Simulation summary

When Ba5Bi2O2 in P4/mmm is calculated with r²SCAN+rVV10, the vibrational free energy at 50 K is 19 meV atom⁻¹, the vibrational free energy at 100 K is 10 meV atom⁻¹, the vibrational free energy at 200 K is -21 meV atom⁻¹, the vibrational free energy at 298 K is -64 meV atom⁻¹, the vibrational free energy at 600 K is -240 meV atom⁻¹ and the vibrational free energy at 1000 K is -532 meV atom⁻¹.

We ran r²SCAN+rVV10 on LaAgSe2 in P2_1/c, no. 14 and found that its vibrational free energy at 50 K is 20 meV atom⁻¹, its vibrational free energy at 100 K is 14 meV atom⁻¹, its vibrational free energy at 200 K is -14 meV atom⁻¹, its vibrational free energy at 298 K is -52 meV atom⁻¹, its vibrational free energy at 600 K is -216 meV atom⁻¹ and its vibrational free energy at 1000 K is -492 meV atom⁻¹.

We ran r²SCAN+U on Fr2Ti2O5 in C2/m, no. 12 and found that its vibrational free energy at 50 K is 57 meV atom⁻¹, its vibrational free energy at 100 K is 53 meV atom⁻¹, its vibrational free energy at 200 K is 37 meV atom⁻¹, its vibrational free energy at 298 K is 13 meV atom⁻¹, its vibrational free energy at 600 K is -99 meV atom⁻¹ and its vibrational free energy at 1000 K is -304 meV atom⁻¹.

When LaTa(PO4)2(SO4) in Cc, no. 9 is calculated with r2SCAN meta-GGA, the vibrational free energy at 50 K is 90 meV atom⁻¹, the vibrational free energy at 100 K is 88 meV atom⁻¹, the vibrational free energy at 200 K is 78 meV atom⁻¹, the vibrational free energy at 298 K is 62 meV atom⁻¹, the vibrational free energy at 600 K is -19 meV atom⁻¹ and the vibrational free energy at 1000 K is -178 meV atom⁻¹.

We ran r2SCAN meta-GGA on CsK2PdF5 in P4/mbm, no. 127 and found that its vibrational free energy at 50 K is 35 meV atom⁻¹, its vibrational free energy at 100 K is 31 meV atom⁻¹, its vibrational free energy at 200 K is 11 meV atom⁻¹, its vibrational free energy at 298 K is -20 meV atom⁻¹, its vibrational free energy at 600 K is -155 meV atom⁻¹ and its vibrational free energy at 1000 K is -393 meV atom⁻¹.

When CuZnPdO4 in Imma, no. 74 is calculated with r2SCAN meta-GGA, the vibrational free energy at 50 K is 67 meV atom⁻¹, the vibrational free energy at 100 K is 66 meV atom⁻¹, the vibrational free energy at 200 K is 57 meV atom⁻¹, the vibrational free energy at 298 K is 42 meV atom⁻¹, the vibrational free energy at 600 K is -41 meV atom⁻¹ and the vibrational free energy at 1000 K is -207 meV atom⁻¹.

When Si3As4 in P-43m, no. 215 is calculated with r2SCAN meta-GGA, the vibrational free energy at 50 K is 43 meV atom⁻¹, the vibrational free energy at 100 K is 40 meV atom⁻¹, the vibrational free energy at 200 K is 25 meV atom⁻¹, the vibrational free energy at 298 K is 1 meV atom⁻¹, the vibrational free energy at 600 K is -114 meV atom⁻¹ and the vibrational free energy at 1000 K is -324 meV atom⁻¹.

When La2O(CN2)2 in C2/c, no. 15 is calculated with r2SCAN meta-GGA, the vibrational free energy at 50 K is 93 meV atom⁻¹, the vibrational free energy at 100 K is 92 meV atom⁻¹, the vibrational free energy at 200 K is 82 meV atom⁻¹, the vibrational free energy at 298 K is 64 meV atom⁻¹, the vibrational free energy at 600 K is -22 meV atom⁻¹ and the vibrational free energy at 1000 K is -188 meV atom⁻¹.

When NaMgBO3 in C2/c is calculated with r2SCAN meta-GGA, the vibrational free energy at 50 K is 89 meV atom⁻¹, the vibrational free energy at 100 K is 88 meV atom⁻¹, the vibrational free energy at 200 K is 80 meV atom⁻¹, the vibrational free energy at 298 K is 67 meV atom⁻¹, the vibrational free energy at 600 K is -8 meV atom⁻¹ and the vibrational free energy at 1000 K is -160 meV atom⁻¹.

We ran r2SCAN meta-GGA on CsZr2(AsO4)3 in R-3c, no. 167 and found that its vibrational free energy at 50 K is 71 meV atom⁻¹, its vibrational free energy at 100 K is 68 meV atom⁻¹, its vibrational free energy at 200 K is 56 meV atom⁻¹, its vibrational free energy at 298 K is 37 meV atom⁻¹, its vibrational free energy at 600 K is -57 meV atom⁻¹ and its vibrational free energy at 1000 K is -236 meV atom⁻¹.

We ran r2SCAN meta-GGA on PbTi3O7 in P2_1/m, no. 11 and found that its vibrational free energy at 50 K is 66 meV atom⁻¹, its vibrational free energy at 100 K is 64 meV atom⁻¹, its vibrational free energy at 200 K is 55 meV atom⁻¹, its vibrational free energy at 298 K is 38 meV atom⁻¹, its vibrational free energy at 600 K is -50 meV atom⁻¹ and its vibrational free energy at 1000 K is -222 meV atom⁻¹.

We ran r2SCAN meta-GGA on HoTiSi in P4/nmm, no. 129 and found that its vibrational free energy at 50 K is 36 meV atom⁻¹, its vibrational free energy at 100 K is 33 meV atom⁻¹, its vibrational free energy at 200 K is 16 meV atom⁻¹, its vibrational free energy at 298 K is -11 meV atom⁻¹, its vibrational free energy at 600 K is -135 meV atom⁻¹ and its vibrational free energy at 1000 K is -359 meV atom⁻¹.